r²SCAN+rVV10 predicts that NiO2 [Pa-3] has a cell volume (Z = 4) of 106.0 Å³.
GGA-PBEsol predicts that Ge₈S₃Se₅ [P2/m, No. 10] has a cell volume of 328.5 Å³ and a number of formula units Z of 1.
PET-OMAD-S (machine-learned potential) gives GaHf₂Si₃ [R-3m, No. 166] a cell volume (hexagonal axes) of 277.8 Å³ and a number of atoms in the cell of 18.
r²SCAN predicts that RhPtCu2Zn4 [I4/mmm] has a cell volume (16 atoms) of 211.4 Å³.